{"formula": "Pt2RhGa", "sg": "Fmmm, orthorhombic", "xc": "r²SCAN", "ε″ (interband, 0.5 eV)": 112, "ε″ (interband, 0.75 eV)": 73, "ε″ (interband, 1 eV)": 51, "ε″ (interband, 1.25 eV)": 38, "ε″ (interband, 1.5 eV)": 30, "ε″ (interband, 2 eV)": 33}
{"formula": "YMg2CBi", "sg": "P4/mmm, tetragonal", "xc": "r²SCAN", "ε″ (interband, 3 eV)": 14, "ε″ (interband, 5 eV)": 6.8}
{"formula": "FePd5Zn4", "sg": "P4/mmm, tetragonal", "xc": "r²SCAN", "ε″ (interband, 0.5 eV)": 53, "ε″ (interband, 0.75 eV)": 53, "ε″ (interband, 1 eV)": 29, "ε″ (interband, 1.25 eV)": 19, "ε″ (interband, 1.5 eV)": 15, "ε″ (interband, 2 eV)": 12}
{"formula": "Zr2PdZn2", "sg": "C2/m, monoclinic", "xc": "r²SCAN", "ε″ (interband, 0.5 eV)": 82, "ε″ (interband, 0.75 eV)": 60, "ε″ (interband, 1 eV)": 49, "ε″ (interband, 1.25 eV)": 36, "ε″ (interband, 1.5 eV)": 27, "ε″ (interband, 2 eV)": 18}